Computed values

trigonal Mg₆SSeTe₄ [P3m1] was studied in DFT (r2SCAN), where its unit-cell volume equals 364.8 Å³ and its number of atoms in the cell equals 12.

Within DFT (r2SCAN), Sc2TiN3 [C2/m] is found to have a cell volume (Z = 4) of 254.9 Å³ and a volume per atom of 10.62 Å³.

Ga<sub>2</sub>Al<sub>2</sub>N<sub>3</sub>P [R3m, #160] was studied in PET-OMat-S (machine-learned potential), where its conventional cell volume (hexagonal axes) equals 314.1 Å³, its number of atoms in the cell equals 24 and its volume per atom equals 13.09 Å³.

Zr<sub>2</sub>TiGeO<sub>8</sub> [Cm, #8] was studied in DFT (PBEsol), where its cell volume equals 313.9 Å³ and its number of atoms in the cell equals 24.

La<sub>4</sub>Bi<sub>2</sub>O<sub>3</sub> [P-6m2, #187] was studied in SevenNet-0 (machine-learned potential), where its conventional cell volume equals 239.8 Å³ and its number of formula units Z equals 1.

La<sub>2</sub>Zr<sub>2</sub>O<sub>7</sub> (lanthanum zirconate) [Fd-3m, #227] was studied in DFT (PBE), where its unit cell volume (Z = 8) equals 1282 Å³.

Within SevenNet-0 (machine-learned potential), CuInO<sub>2</sub> (copper indium oxide) [Pna2<sub>1</sub>, #33] is found to have a cell volume V (Z = 4) of 280.6 Å³.

Within DFT (r2SCAN), Ni<sub>7</sub>Cu<sub>5</sub> [P6<sub>3</sub>, #173] is found to have a unit cell volume (24 atoms) of 261.1 Å³.

Within DFT (PBEsol), IrAl<sub>2</sub> [P-62m, #189] is found to have a unit cell volume of 129.6 Å³ and a number of atoms in the cell of 9.

Co<sub>2</sub>PdRhSe<sub>6</sub> [R3, #146] was studied in DFT (r2SCAN), where its unit cell volume (hexagonal axes, Z = 3) equals 546.9 Å³.

HfCo2Ga5 [I4/mmm] was studied in DFT (PBEsol), where its unit cell volume (Z = 2) equals 224.4 Å³.

SnPbSi6 [R3m] was studied in DFT (r2SCAN), where its volume of the conventional unit cell (hexagonal axes) equals 570.2 Å³, its number of atoms in the cell equals 24 and its volume per atom equals 23.76 Å³.

LaMg4 [I4/m] was studied in DFT (r2SCAN), where its cell volume equals 263.0 Å³ and its number of atoms in the cell equals 10.

TaRh [P4/nmm] was studied in DFT (r2SCAN), where its unit cell volume (4 atoms) equals 64.10 Å³.

RbMnCl<sub>4</sub> [Amm2, #38] was studied in r2SCAN+U+rVV10, where its unit cell volume equals 338.4 Å³ and its number of atoms in the cell equals 12.

Within DFT (PBEsol), In<sub>2</sub>CS [P3m1, #156] is found to have a unit-cell volume (Z = 1) of 82.33 Å³.

Within DFT (r2SCAN), TaGaAl2 [I4/mmm] is found to have a cell volume of 125.0 Å³, a number of atoms in the cell of 8 and a volume per atom of 15.63 Å³.

ThTl3 [Pm-3m] was studied in DFT (r2SCAN), where its volume of the conventional unit cell (4 atoms) equals 111.0 Å³ and its volume per atom equals 27.74 Å³.

InGa4N5 [Cm] was studied in DFT (PBEsol), where its unit-cell volume equals 242.0 Å³ and its number of atoms in the cell equals 20.

Within r2SCAN+rVV10, Ga<sub>5</sub>BN<sub>6</sub> [P-62m, #189] is found to have a volume of the unit cell of 148.8 Å³ and a number of atoms in the cell of 12.

Within DFT (r2SCAN), Ca<sub>3</sub>Rh<sub>4</sub>Sb<sub>4</sub> [Immm, #71] is found to have a unit cell volume (22 atoms) of 462.2 Å³.

CuHg2AlSe4 [I-42m] was studied in DFT (PBEsol), where its volume of the unit cell equals 398.5 Å³, its number of atoms in the cell equals 16 and its volume per atom equals 24.91 Å³.

Within rev-vdW-DF2, SiH<sub>3</sub>Br (bromosilane) [Cmc2<sub>1</sub>, #36] is found to have a unit cell volume (Z = 4) of 345.0 Å³.

Within EAM (force field), Ni<sub>2</sub>Ag<sub>3</sub>Cu<sub>2</sub> [C2/m, #12] is found to have a unit cell volume of 200.8 Å³ and a number of formula units Z of 2.